First-principles data

We ran r2SCAN+U on monoclinic Cr₂F₇ (chromium fluoride) (C2/c, No. 15) and found that its exchange splitting of the conduction band minimum is 0.00 eV.